Simulation summary

La$_2$Pd$_4$ZnSn$_3$ (space group P$\bar{4}$m2) by r2SCAN => plasma frequency 3.92 eV, rms Fermi velocity 4.84 ×10⁵ m/s, resistivity times mean free path 16.9 ×10⁻¹⁶ Ω m², lowest plasma frequency 3.33 eV, highest plasma frequency 4.18 eV, resistivity times mean free path along best axis 14.4 ×10⁻¹⁶ Ω m²
Ti$_2$As (space group Pnma) by r2SCAN => plasma frequency 2.76 eV, rms Fermi velocity 2.40 ×10⁵ m/s, resistivity times mean free path 16.6 ×10⁻¹⁶ Ω m², lowest plasma frequency 2.36 eV, highest plasma frequency 3.15 eV, resistivity times mean free path along best axis 12.6 ×10⁻¹⁶ Ω m²
Ca$_2$Ir$_3$Zn (space group R$\bar{3}$m) by r2SCAN => plasma frequency 3.47 eV, rms Fermi velocity 3.62 ×10⁵ m/s, resistivity times mean free path 15.7 ×10⁻¹⁶ Ω m², lowest plasma frequency 3.18 eV, highest plasma frequency 3.61 eV, resistivity times mean free path along best axis 13.9 ×10⁻¹⁶ Ω m²
ZrZn2 (space group P6/mmm) by r2SCAN => plasma frequency 4.44 eV, rms Fermi velocity 4.23 ×10⁵ m/s, resistivity times mean free path 11.3 ×10⁻¹⁶ Ω m², lowest plasma frequency 4.27 eV, highest plasma frequency 4.75 eV, resistivity times mean free path along best axis 9.77 ×10⁻¹⁶ Ω m²
Pt$_2$PdAl (space group Fmmm) by r2SCAN => plasma frequency 4.57 eV, rms Fermi velocity 4.69 ×10⁵ m/s, resistivity times mean free path 12.0 ×10⁻¹⁶ Ω m², lowest plasma frequency 4.30 eV, highest plasma frequency 4.74 eV, resistivity times mean free path along best axis 11.2 ×10⁻¹⁶ Ω m²
Cu4Au (space group Immm) by r2SCAN => plasma frequency 7.79 eV, rms Fermi velocity 10.3 ×10⁵ m/s, resistivity times mean free path 8.66 ×10⁻¹⁶ Ω m², lowest plasma frequency 7.15 eV, highest plasma frequency 8.22 eV, resistivity times mean free path along best axis 8.02 ×10⁻¹⁶ Ω m²
V2NiB2 (space group P4/mbm) by r2SCAN => plasma frequency 3.03 eV, rms Fermi velocity 2.16 ×10⁵ m/s, resistivity times mean free path 12.5 ×10⁻¹⁶ Ω m², lowest plasma frequency 2.95 eV, highest plasma frequency 3.06 eV, resistivity times mean free path along best axis 11.7 ×10⁻¹⁶ Ω m²
MgPd12Ga3 (space group P4/mmm) by r2SCAN => plasma frequency 4.25 eV, rms Fermi velocity 3.46 ×10⁵ m/s, resistivity times mean free path 10.8 ×10⁻¹⁶ Ω m², lowest plasma frequency 3.70 eV, highest plasma frequency 4.50 eV, resistivity times mean free path along best axis 9.87 ×10⁻¹⁶ Ω m²
Sc2Cu6Zn (space group P-3m1) by r2SCAN => plasma frequency 4.71 eV, rms Fermi velocity 5.03 ×10⁵ m/s, resistivity times mean free path 12.2 ×10⁻¹⁶ Ω m², lowest plasma frequency 4.61 eV, highest plasma frequency 4.75 eV, resistivity times mean free path along best axis 11.9 ×10⁻¹⁶ Ω m²
NbIr (space group P2$_1$/m) by r2SCAN => plasma frequency 5.59 eV, rms Fermi velocity 5.65 ×10⁵ m/s, resistivity times mean free path 9.37 ×10⁻¹⁶ Ω m², lowest plasma frequency 4.02 eV, highest plasma frequency 6.62 eV, resistivity times mean free path along best axis 6.23 ×10⁻¹⁶ Ω m²
CaNi$_5$Sn$_3$ (space group Cmcm) by r2SCAN => plasma frequency 3.06 eV, rms Fermi velocity 3.31 ×10⁵ m/s, resistivity times mean free path 18.6 ×10⁻¹⁶ Ω m², lowest plasma frequency 2.42 eV, highest plasma frequency 3.71 eV, resistivity times mean free path along best axis 13.5 ×10⁻¹⁶ Ω m²
Sr$_3$Mg$_3$Sn$_8$ (space group Immm) by r2SCAN => plasma frequency 4.34 eV, rms Fermi velocity 7.50 ×10⁵ m/s, resistivity times mean free path 20.6 ×10⁻¹⁶ Ω m², lowest plasma frequency 3.48 eV, highest plasma frequency 4.96 eV, resistivity times mean free path along best axis 17.2 ×10⁻¹⁶ Ω m²
Sc$_3$Mn$_3$Ge$_2$Si (space group P$\bar{6}$2m) by r2SCAN => plasma frequency 1.29 eV, rms Fermi velocity 1.42 ×10⁵ m/s, resistivity times mean free path 45.5 ×10⁻¹⁶ Ω m², lowest plasma frequency 0.71 eV, highest plasma frequency 2.00 eV, resistivity times mean free path along best axis 20.2 ×10⁻¹⁶ Ω m²
BaCaZn$_2$Si$_2$ (space group P$\bar{3}$m1) by r2SCAN => plasma frequency 1.89 eV, rms Fermi velocity 3.97 ×10⁵ m/s, resistivity times mean free path 62.6 ×10⁻¹⁶ Ω m², lowest plasma frequency 1.00 eV, highest plasma frequency 2.20 eV, resistivity times mean free path along best axis 47.8 ×10⁻¹⁶ Ω m²
La$_8$Ga$_2$Ge (space group C2/m) by r2SCAN => plasma frequency 2.17 eV, rms Fermi velocity 2.44 ×10⁵ m/s, resistivity times mean free path 27.5 ×10⁻¹⁶ Ω m², lowest plasma frequency 2.04 eV, highest plasma frequency 2.38 eV, resistivity times mean free path along best axis 24.7 ×10⁻¹⁶ Ω m²
HfTaFe4 (space group F-43m) by r2SCAN => plasma frequency 3.55 eV, rms Fermi velocity 3.41 ×10⁵ m/s, resistivity times mean free path 13.9 ×10⁻¹⁶ Ω m², spin polarisation of current -16 %
CuS$_2$ (copper disulphide) (space group Pnnm) by r2SCAN => plasma frequency 4.99 eV, rms Fermi velocity 6.10 ×10⁵ m/s, resistivity times mean free path 12.3 ×10⁻¹⁶ Ω m², lowest plasma frequency 4.42 eV, highest plasma frequency 5.67 eV, resistivity times mean free path along best axis 9.78 ×10⁻¹⁶ Ω m²
La10Ge3P3 (space group P-62m) by r2SCAN => plasma frequency 1.61 eV, rms Fermi velocity 1.64 ×10⁵ m/s, resistivity times mean free path 36.0 ×10⁻¹⁶ Ω m², lowest plasma frequency 1.54 eV, highest plasma frequency 1.74 eV, resistivity times mean free path along best axis 32.5 ×10⁻¹⁶ Ω m²
AuCr4S8 (space group F-43m) by r2SCAN => plasma frequency 2.07 eV, rms Fermi velocity 2.60 ×10⁵ m/s, resistivity times mean free path 35.0 ×10⁻¹⁶ Ω m², spin polarisation of current 11 %
LaPt$_3$As (space group P4/nmm) by r2SCAN => plasma frequency 3.70 eV, rms Fermi velocity 5.28 ×10⁵ m/s, resistivity times mean free path 19.7 ×10⁻¹⁶ Ω m², lowest plasma frequency 3.52 eV, highest plasma frequency 3.79 eV, resistivity times mean free path along best axis 18.7 ×10⁻¹⁶ Ω m²
Nb$_3$Mo$_2$Rh (space group Cmmm) by r2SCAN => plasma frequency 3.37 eV, rms Fermi velocity 3.69 ×10⁵ m/s, resistivity times mean free path 18.2 ×10⁻¹⁶ Ω m², lowest plasma frequency 3.10 eV, highest plasma frequency 3.60 eV, resistivity times mean free path along best axis 16.7 ×10⁻¹⁶ Ω m²
HfSbS (space group C2/m) by r2SCAN => plasma frequency 4.25 eV, rms Fermi velocity 7.42 ×10⁵ m/s, resistivity times mean free path 22.7 ×10⁻¹⁶ Ω m², lowest plasma frequency 1.61 eV, highest plasma frequency 5.44 eV, resistivity times mean free path along best axis 15.9 ×10⁻¹⁶ Ω m²
Y$_2$AuC (space group P6$_3$/mmc) by r2SCAN => plasma frequency 2.67 eV, rms Fermi velocity 2.95 ×10⁵ m/s, resistivity times mean free path 22.6 ×10⁻¹⁶ Ω m², lowest plasma frequency 2.05 eV, highest plasma frequency 2.92 eV, resistivity times mean free path along best axis 19.6 ×10⁻¹⁶ Ω m²
Ca$_2$Ga$_3$ (space group Fdd2) by r2SCAN => plasma frequency 3.20 eV, rms Fermi velocity 4.95 ×10⁵ m/s, resistivity times mean free path 25.8 ×10⁻¹⁶ Ω m², lowest plasma frequency 2.80 eV, highest plasma frequency 3.81 eV, resistivity times mean free path along best axis 20.5 ×10⁻¹⁶ Ω m²
TaCoAs (space group Pnma) by r2SCAN => plasma frequency 2.55 eV, rms Fermi velocity 3.06 ×10⁵ m/s, resistivity times mean free path 25.2 ×10⁻¹⁶ Ω m², lowest plasma frequency 2.52 eV, highest plasma frequency 2.56 eV, resistivity times mean free path along best axis 22.1 ×10⁻¹⁶ Ω m²
SrMgRh (space group I4/mmm) by r2SCAN => plasma frequency 3.43 eV, rms Fermi velocity 5.04 ×10⁵ m/s, resistivity times mean free path 22.8 ×10⁻¹⁶ Ω m², lowest plasma frequency 2.73 eV, highest plasma frequency 3.74 eV, resistivity times mean free path along best axis 19.2 ×10⁻¹⁶ Ω m²
CrFePt2 (space group #119) by r2SCAN => plasma frequency 4.25 eV, rms Fermi velocity 3.96 ×10⁵ m/s, resistivity times mean free path 12.9 ×10⁻¹⁶ Ω m², lowest plasma frequency 3.58 eV, highest plasma frequency 5.35 eV, resistivity times mean free path along best axis 8.78 ×10⁻¹⁶ Ω m²
SrY$_3$Al$_8$ (space group R3m) by r2SCAN => plasma frequency 3.27 eV, rms Fermi velocity 3.52 ×10⁵ m/s, resistivity times mean free path 19.3 ×10⁻¹⁶ Ω m², lowest plasma frequency 3.10 eV, highest plasma frequency 3.34 eV, resistivity times mean free path along best axis 19.1 ×10⁻¹⁶ Ω m²
Y$_2$Pt$_4$Ge$_3$Sb (space group P$\bar{4}$m2) by r2SCAN => plasma frequency 3.95 eV, rms Fermi velocity 4.64 ×10⁵ m/s, resistivity times mean free path 15.7 ×10⁻¹⁶ Ω m², lowest plasma frequency 3.43 eV, highest plasma frequency 4.19 eV, resistivity times mean free path along best axis 13.5 ×10⁻¹⁶ Ω m²
Ba3Pd4Al2 (space group C2/m) by r2SCAN => plasma frequency 3.10 eV, rms Fermi velocity 4.28 ×10⁵ m/s, resistivity times mean free path 23.9 ×10⁻¹⁶ Ω m², lowest plasma frequency 2.03 eV, highest plasma frequency 3.95 eV, resistivity times mean free path along best axis 16.6 ×10⁻¹⁶ Ω m²
Cu$_5$Au$_6$Ga (space group P2/m) by r2SCAN => plasma frequency 7.36 eV, rms Fermi velocity 10.5 ×10⁵ m/s, resistivity times mean free path 9.82 ×10⁻¹⁶ Ω m², lowest plasma frequency 7.28 eV, highest plasma frequency 7.41 eV, resistivity times mean free path along best axis 9.60 ×10⁻¹⁶ Ω m²
Y$_5$As$_4$Se (space group Immm) by r2SCAN => plasma frequency 3.35 eV, rms Fermi velocity 7.62 ×10⁵ m/s, resistivity times mean free path 34.4 ×10⁻¹⁶ Ω m², lowest plasma frequency 3.01 eV, highest plasma frequency 3.66 eV, resistivity times mean free path along best axis 28.9 ×10⁻¹⁶ Ω m²